InSbO4 (indium antimonate) in P2/c by r2SCAN+rVV10 -> conventional cell volume 143.8 Å³, number of atoms in the cell 12, volume per atom 11.98 Å³
Fe2Pt4SeS3 in Cm by r²SCAN -> unit cell volume 303.7 Å³, number of atoms in the cell 20
TaO (tantalum monoxide) in P4/nmm by GGA-PBEsol -> volume of the conventional unit cell (Z = 2) 45.10 Å³
CaMn2F6 in Ccce by r2SCAN+U -> volume of the conventional unit cell (36 atoms) 448.6 Å³, volume per atom 12.46 Å³
Li2B2ZrO6 in R-3m by MACE-MPA-0 (machine-learned potential) -> unit-cell volume (hexagonal axes, 33 atoms) 379.5 Å³
MgCd4O5 in I-4 by MACE-MPA-0 (machine-learned potential) -> conventional cell volume (20 atoms) 318.2 Å³
CoSnAs2O6 in I-42d by r2SCAN+U -> volume of the unit cell (80 atoms) 1233 Å³, volume per atom 15.41 Å³
MgCN2 in P63/mmc by HSE -> cell volume V 87.01 Å³, number of formula units Z 2
Zr5TiN6 in P-3m1 by r2SCAN+rVV10 -> unit-cell volume 138.9 Å³, number of atoms in the cell 12, volume per atom 11.57 Å³
MnFe2Co4Pt2 in P3m1 by GGA-PBEsol -> cell volume V (Z = 1) 108.5 Å³
YCd in Pm-3m by BLYP -> unit cell volume 54.05 Å³, number of formula units Z 1
Tm4RhHg2Zn in I4/mmm by r²SCAN -> volume of the unit cell (16 atoms) 352.8 Å³
rocksaline MgMoN2 by PET-OMAD-S (machine-learned potential) -> unit cell volume 76.53 Å³, number of formula units Z 2
HgInTeI in P3m1 by optB88-vdW -> cell volume V (Z = 1) 149.2 Å³
Na2YScS4 in P-3m1 by MS-PBEl -> unit cell volume 177.2 Å³, number of atoms in the cell 8, volume per atom 22.15 Å³
Sc2OsNi in P4/mmm by LDA -> volume of the conventional unit cell 61.07 Å³, number of atoms in the cell 4
FrNa2Li3P2 in R-3m by GGA-PBEsol -> cell volume (hexagonal axes, Z = 3) 581.8 Å³
HfZr3S8 in P-42m by SevenNet-0 (machine-learned potential) -> volume of the unit cell 247.7 Å³, number of atoms in the cell 12, volume per atom 20.64 Å³
Sb4Te2Se in R-3m by PET-MAD-S 1.6 (machine-learned potential) (remark: doubtful: it relaxed to a cell whose proportions differ from the given one's by over 8%) -> unit cell volume (hexagonal axes, Z = 3) 690.8 Å³, volume per atom 32.89 Å³
Ba3Mg6Bi5Sb in P-3m1 by r²SCAN -> unit cell volume (30 atoms) 1021 Å³
Mn3Ru2Si3 in P63/mcm by r²SCAN -> unit cell volume 217.9 Å³, number of atoms in the cell 16
WV3Si2Ge2 in Pm by r²SCAN -> unit-cell volume 112.6 Å³, number of formula units Z 1
Ta2Pt2SiGe in Pm by GGA-PBEsol -> unit-cell volume 93.23 Å³, number of formula units Z 1
Sc4InGaN2 in P-6m2 by MACE-MPA-0 (machine-learned potential) -> cell volume V 133.1 Å³, number of formula units Z 1
Bi in Fm-3m by SevenNet-0 (machine-learned potential) -> cell volume (4 atoms) 126.4 Å³
LuNbO4 (lutetium niobate) in Cmc2_1 by MACE-MPA-0 (machine-learned potential) -> unit-cell volume (24 atoms) 323.7 Å³
Hf2TiO3 in P-62m by HSE -> unit cell volume 70.68 Å³, number of formula units Z 1
In3Al2BP6 in P3m1 by r²SCAN -> unit cell volume 259.3 Å³, number of atoms in the cell 12
YScPt in P-62m by GGA-PBEsol -> volume of the conventional unit cell (Z = 3) 196.9 Å³
Li4(BH4)Cl3 in P31c by r²SCAN -> unit cell volume (24 atoms) 338.6 Å³
Ca2ZnWO6 in Fm-3m by r²SCAN -> volume of the conventional unit cell 483.8 Å³, number of atoms in the cell 40
Rh2VSn in I4/mmm by r²SCAN -> unit cell volume 122.2 Å³, number of formula units Z 2, volume per atom 15.28 Å³